rhombohedral Ti<sub>3</sub>Nb<sub>2</sub>C<sub>3</sub>N<sub>2</sub> (R3m) by anisotropic Eliashberg theory in r2SCAN -> superconducting transition temperature from anisotropic Eliashberg theory in r2SCAN, including any correction for spin-orbit coupling 0.0 K
orthorhombic Y<sub>2</sub>AlGe<sub>2</sub>Si (Pnma) by anisotropic Eliashberg theory in r2SCAN -> superconducting transition temperature from anisotropic Eliashberg theory in r2SCAN, including any correction for spin-orbit coupling 5.2 K
Nb4SiC3 (P63/mmc) by anisotropic Eliashberg theory in r2SCAN -> superconducting transition temperature from anisotropic Eliashberg theory in r2SCAN, including any correction for spin-orbit coupling 10.6 K